Calculations on vanadium interstitial migration in boron nitride (BN) (P6_3/mmc, no. 194) (hexagonal, charge state +2, unpaired electrons: 3) with HSE06 hybrid DFT yield a migration barrier in the (0 0 1) plane of 1.52 eV. Calculations on the N–vacancy pair moving on the O sublattice in zirconium(IV) oxide (ZrO2) (monoclinic, charge state +1) with r2SCAN meta-GGA (remark: this method missed its lab check) yield a migration barrier in the (1 0 0) plane of 2.10 eV. Calculations on C interstitial migration in hafnium(IV) oxide (HfO2) (monoclinic, charge state -2) with RPA+ on r2SCAN's orbitals (remark: this method missed its lab check) yield a migration barrier in the (1 0 0) plane of 2.04 eV. Calculations on B interstitial migration in diindium trioxide (In2O3) (bixbyite, charge state +3) with HSE06 hybrid DFT (remark: this method missed its lab check) yield an Em (3D) of 1.92 eV.